Calculated properties

Task: estimate the r2SCAN+rVV10 result for NbO<sub>2</sub>(ClO<sub>2</sub>) (Pnc2).
Answer: cell volume 176.2 Å³, number of atoms in the cell 12 and volume per atom 14.68 Å³

Task: estimate the r²SCAN result for the Pt-Ni-In compound Pt<sub>3</sub>Ni<sub>2</sub>In (P4/mmm).
Answer: cell volume (Z = 1) 86.92 Å³

Task: estimate the MEAM (force field) result for α-magnesium metal.
Answer: cell volume (2 atoms) 46.35 Å³

Task: estimate the AM05 result for HfIr (Pmma).
Answer: cell volume (Z = 2) 67.66 Å³

Task: estimate the r2SCAN+rVV10 result for the mercury uranium oxide Hg<sub>3</sub>UO<sub>6</sub> (R-3).
Answer: cell volume (hexagonal axes, Z = 3) 471.6 Å³

Q: What does r2SCAN+U give for CrRhAsO6 (P-31c)?
A: The cell volume (18 atoms) is 173.3 Å³.

Q: What does r²SCAN give for the Sc-Ir-Zn compound ScIr<sub>4</sub>Zn<sub>3</sub> (Cmmm)?
A: The cell volume (16 atoms) is 227.4 Å³.

Q: What does GGA-PBEsol give for the Ni-Cu-Sn compound NiCu<sub>8</sub>Sn<sub>3</sub> (I-4m2)?
A: The cell volume (Z = 2) is 328.7 Å³.

Task: estimate the GGA-PBEsol result for Rb2PdPtO4 (P1) (remark: doubtful: it relaxed to a cell whose proportions differ from the given one's by over 8%).
Answer: cell volume 512.7 Å³ and number of atoms in the cell 24

Q: What does optB88-vdW give for the Sc-Au-Zn compound Sc<sub>4</sub>Au<sub>3</sub>Zn (P4/mmm)?
A: The cell volume is 151.6 Å³ and the number of atoms in the cell is 8.

Task: estimate the r²SCAN result for RhCu2Al4 (Cmmm).
Answer: cell volume (14 atoms) 199.3 Å³

Q: What does r²SCAN give for cubic scandium trifluoride?
A: The cell volume (Z = 1) is 65.88 Å³.